Formula  Space group  Theory  Result
Zn5SSe2Te2  #107  PBEsol  unit cell volume 417.1 Å³; number of atoms in the cell 20
C4H4GaI3N2  #2  r²SCAN+D3(BJ)  volume of the conventional unit cell 545.4 Å³; number of atoms in the cell 28; volume per atom 19.48 Å³
Nb6VZn  #139  SG4  volume of the unit cell (Z = 2) 266.0 Å³; volume per atom 16.62 Å³
CaBi2ZrO6  #146  SevenNet-0 (machine-learned potential)  conventional cell volume (hexagonal axes) 465.2 Å³; number of atoms in the cell 30; volume per atom 15.51 Å³